lanthanum iridium silicide (LaIr2Si2) [I4/mmm] was studied in PET-OMAD-S (machine-learned potential), where its B0 equals 154 GPa.
Within PBEsol, hafnium nickel germanide (HfNiGe) [F-43m] is found to have a B0 of 159 GPa.
intermetallic RuTi [Pm-3m] (on the lattice of RuAl) was studied in PET-MAD-S 1.6 (machine-learned potential), where its B0 equals 257 GPa.
Within PBEsol, NaCl-type hafnium monocarbide is found to have a B0 of 255 GPa. In experiments on it, the bulk modulus is 241 GPa (298 K).
titanium tungsten nitride (TiWN) [P4/nmm] was studied in PET-MAD-S 1.6 (machine-learned potential), where its B0 equals 217 GPa.
AlB2-type yttrium diboride was studied in PBEsol, where its B0 equals 173 GPa.
Within PBE, intermetallic Zr2MoRe3 [P6_3/mmc] is found to have a B0 of 235 GPa.
Within r2SCAN+rVV10, TlAgCdSe2 [P-3m1] is found to have a B0 of 37 GPa.
Zr2TeSe [R3m] was studied in r²SCAN, where its B0 equals 105 GPa.
Within r²SCAN, beryllium aluminum boride (BeAlB) [P-3m1] is found to have a B0 of 142 GPa.
CaF2 (calcium fluoride) [Fm-3m] was studied in PBEsol, where its B0 equals 87 GPa. As measured, it has a bulk modulus of 82.71 GPa (single crystal).
Within PBEsol, galena (PbS) [Fm-3m] (started as R3m) is found to have a B0 of 60 GPa. As measured, it has a bulk modulus of 62 GPa (298 K, adiabatic).
lithium magnesium fluoride (LiMgF3) [R3c] was studied in r²SCAN, where its B0 equals 83 GPa.
Within r²SCAN, GdZnGa [P63mc] is found to have a B0 of 78 GPa.
Within r²SCAN, Mg2Pt2Sn [P4/mbm] is found to have a B0 of 110 GPa.
Rb2O6IBr [R3m] was studied in PET-OMAD-S (machine-learned potential), where its B0 equals 20 GPa.
Within PBEsol, rock-salt tantalum monocarbide (at 6 GPa) is found to have a B0 of 372 GPa. In the lab, TaC (Fm-3m) at ambient pressure shows a bulk modulus of 330 GPa (298 K, isothermal).
Within PBEsol, cubic cadmium sulphide [F-43m] is found to have a B0 of 61 GPa. Experiment gives CdS (P63mc) a bulk modulus of 59 GPa.
Within r2SCAN+U, cesium cadmium nickel fluoride (Cs4CdNi3F12) [R-3m] is found to have a B0 of 54 GPa.
niobium molybdenum boride (NbMo2B6) [R-3m] was studied in PET-OMAD-S (machine-learned potential), where its B0 equals 272 GPa.
Within PBEsol, RbYS2 [R-3m] (+1.6% biaxial strain in the (0001) plane) is found to have a B0 of 43 GPa.
bct Sn [I4/mmm] was studied in PBEsol, where its B0 equals 49 GPa. In experiments on it, the bulk modulus is 56.65 GPa (body-centered tetragonal, high-pressure phase, extrapolated to zero pressure, diamond anvil XRD).
Within PET-OMAD-S (machine-learned potential), Zr2VCN2 [I4mm] is found to have a B0 of 238 GPa.
BaNa2GeTe4 [I-42m] was studied in r2SCAN+rVV10, where its B0 equals 26 GPa.
Within PBEsol, HfZrCO [P3m1] is found to have a B0 of 218 GPa.
HgF (mercury(I) fluoride) [I4/mmm] was studied in r2SCAN+rVV10, where its B0 equals 56 GPa.
RuSiO4 [I4_1md] was studied in PBEsol, where its B0 equals 289 GPa.
Within r²SCAN, Heusler AlCu2Zr [Fm-3m] is found to have a B0 of 141 GPa.
Within r²SCAN, strontium silver germanide (SrAgGe) [P-6m2] is found to have a B0 of 46 GPa.
Within r2SCAN+rVV10, cubic ruthenium diselenide is found to have a B0 of 155 GPa.
Within r²SCAN, titanium platinum silicide (TiPtSi) [P-62m] is found to have a B0 of 203 GPa.
Within PBEsol, L12 Au3Pt is found to have a B0 of 200 GPa.